Calculated properties

According to HSE06+SOC, hole transport in OPSbSr4 (I4mm, #107) has a Seebeck coefficient at 300 K (doping 1e+18 per cm³) of 475 μV/K, a Seebeck coefficient at 300 K (doping 1e+19 per cm³) of 279 μV/K, a Seebeck coefficient at 300 K (doping 1e+20 per cm³) of 102 μV/K and a Seebeck coefficient at 300 K (doping 1e+21 per cm³) of 35 μV/K.

According to r²SCAN, LaSc2Y5 (Pbam, #55) has an electrons per atom (filled shells, Sc 3d) of 1.6 and a band centre from the Fermi level (filled shells, Sc 3d) of -0.77 eV.

According to r²SCAN, AsNi3 (Cmcm, #63) has a field gradient Vzz (As) of -7.95 ×10²¹ V/m², a field gradient's asymmetry (As) of 0.01, a quadrupole coupling size (As) of 59.8 MHz and a highest NQR line (As) of 29.9 MHz.

At the r2SCAN+rVV10 level, strontium indium sulfide (Fddd, #70) shows an electron density of states mass of 0.30 m_e, an effective density of conduction states at 300 K of 4.2e+18 per cm³, a distance to the next conduction band of 0.49 eV, a hole mass of 1.2 m_e, a hole density of states mass of 2.2 m_e and an effective density of valence states at 300 K of 8.1e+19 per cm³.

At the GGA-PBEsol level, In3AsSb2 (Cm) (+1.6% uniaxial strain along [010]) shows a lattice constant a of 6.480 Å, a lattice constant b of 5.791 Å, a lattice constant c of 8.371 Å, a density of 7.229 g/cm³, a mean distance to the nearest neighbour of 2.894 Å and a shortest distance from In to its first shell of neighbours of 2.817 Å.

At the r2SCAN+rVV10 level, Ac3S7U (Cmcm, #63) shows a volume of 28.9 Å³ per atom.

According to r²SCAN, alpha-Hf2O(PO4)2 (C2/m) has an electronic permittivity of 3.12, an ionic permittivity of 5.81, a refractive index of 1.77, a birefringence of 0.030, a reflectance below the gap of 0.077 and an electronic polarisability of 16.8 Å³ per formula unit.

At the GGA-PBEsol level, K2LuInO4 (P2/m) shows a static dielectric constant of 12.9.